Computed values

Ni2ZrCa (P4/mmm) / r²SCAN / volume 18.3 Å³/atom